DFT results

TaSbO₄F₂ [I2₁2₁2₁, No. 24] by DFT (r2SCAN) -> unit cell volume 576.6 Å³, number of formula units Z 4
HfZrO₄ [P4/mmm, No. 123] by CHGNet 0.3.0 (machine-learned potential) -> unit cell volume (6 atoms) 66.75 Å³
BaSrGa2 [P4/mmm] by PET-MAD-S 1.6 (machine-learned potential) -> cell volume V 125.6 Å³, number of formula units Z 1
Heusler Ru₂HfSn [Fm-3m, No. 225] by RPBE -> cell volume (Z = 4) 273.0 Å³, volume per atom 17.06 Å³
GeSi₄C₅ [R3m, No. 160] by GFN1-xTB (tight binding) -> cell volume (hexagonal axes, 30 atoms) 344.4 Å³
RbKSr₆ [P-6m2, No. 187] by PET-OMat-S (machine-learned potential) -> cell volume V 476.7 Å³, number of formula units Z 1, volume per atom 59.59 Å³
Cu₃SeSCl₂ [C2, No. 5] by DFT-PBEsol -> volume of the conventional unit cell 583.2 Å³, number of atoms in the cell 28
Nb₅W₄Cr [P4/mmm, No. 123] by N12 -> unit cell volume 162.1 Å³, number of atoms in the cell 10
BaPtGe [P2₁3, No. 198] by DFT (r2SCAN) -> cell volume 313.1 Å³, number of formula units Z 4, volume per atom 26.09 Å³
GeSnC2 [R3m] by PET-OMat-S (machine-learned potential) -> unit cell volume (hexagonal axes) 177.2 Å³, number of formula units Z 3
Ba₃Sc₂O₅Cl₂ [I4/mmm, No. 139] by HSE06+D3 -> volume of the conventional unit cell 419.0 Å³, number of formula units Z 2
Sc₆Ru₅ [Immm, No. 71] by DFT (r2SCAN) -> cell volume (22 atoms) 389.2 Å³
ZnSc₂Se₄ spinel by rev-vdW-DF2 -> conventional cell volume 1344 Å³, number of formula units Z 8
Sc₄NiCd₃ [P4/mmm, No. 123] by DFT (r2SCAN) -> volume of the conventional unit cell 161.4 Å³, number of formula units Z 1, volume per atom 20.17 Å³
AgTi [P-6m2, No. 187] by optB88-vdW -> cell volume (6 atoms) 103.8 Å³
SrCa₃Ag₆Ga₂ [R3m, No. 160] by hybrid DFT (HSE06) -> volume of the unit cell (hexagonal axes) 818.1 Å³, number of formula units Z 3
Sr2PbTiO6 [P4/mmm] by TPSS -> volume of the conventional unit cell 139.1 Å³, number of atoms in the cell 10
ErMgGa [P-62m] by DFT (r2SCAN) -> cell volume V 195.8 Å³, number of atoms in the cell 9
LaCu3O2(CO3) [Pcca] by r²SCAN+rVV10 -> unit cell volume 532.8 Å³, number of formula units Z 4, volume per atom 13.32 Å³
Nb₃Mo [P4/mmm, No. 123] by PET-OMAD-S (machine-learned potential) -> conventional cell volume (Z = 1) 67.54 Å³, volume per atom 16.89 Å³
colquiriite LiCaAlF₆ by PET-OMAD-S (machine-learned potential) -> volume of the conventional unit cell 209.1 Å³, number of formula units Z 2
BaSrTi₂O₆ [Fm-3m, No. 225] by DFT-PBEsol -> volume of the unit cell 488.5 Å³, number of atoms in the cell 40
Cu3Au-type Pt₃Mg by hybrid DFT (HSE06) -> conventional cell volume (Z = 1) 60.17 Å³, volume per atom 15.04 Å³
Mg₂BeZnS₄ [R3m, No. 160] by DFT (r2SCAN) -> unit cell volume (hexagonal axes) 948.8 Å³, number of atoms in the cell 48